Calculated properties

| compound | space group | case | functional | result |
|---|---|---|---|---|
| wurtzite BeSe | - | +1.5% equibiaxial strain in (11-20) | mBEEF | energy relative to the unstrained cell 4.299 meV/atom; mean in-plane stress, positive in tension 2.730 GPa |
| CdPb3Se4 | C2/m | -1.5% equibiaxial strain in (010) | r²SCAN | energy relative to the unstrained cell 3.507 meV/atom; mean in-plane stress, positive in tension -1.377 GPa |
| PtCaSiGe2 | I4mm | +2.4% equibiaxial strain in (110) | PET-OMat-S (machine-learned potential) | energy relative to the unstrained cell 7.536 meV/atom; mean in-plane stress, positive in tension 2.552 GPa |
| RhIrMnV | Pmmm | +4.5% equibiaxial strain in (001) | PET-OMat-S (machine-learned potential) | energy relative to the unstrained cell 50.92 meV/atom; mean in-plane stress, positive in tension 12.27 GPa |
| Co4FePtNi12 | P-1 | +2% uniaxial strain along [100] | MACE-MPA-0 (machine-learned potential) | energy relative to the unstrained cell 3.768 meV/atom; uniaxial stress, positive in tension 5.317 GPa |
| MnP-type NiGe | - | -0.5% axial strain in the [001] direction | PET-OMAD-S (machine-learned potential) | energy relative to the unstrained cell 0.117 meV/atom; uniaxial stress, positive in tension -0.561 GPa |
| Ga2InTeSe2 | P3m1 | +1.2% equibiaxial strain in (0001) | MACE-MPA-0+D3(BJ) (machine-learned potential) | energy relative to the unstrained cell 2.127 meV/atom; mean in-plane stress, positive in tension 0.998 GPa |
| PtNi | Amm2 | +0.5% axial strain in the [001] direction | MEAM (force field) | energy relative to the unstrained cell 0.222 meV/atom; uniaxial stress, positive in tension 1.083 GPa |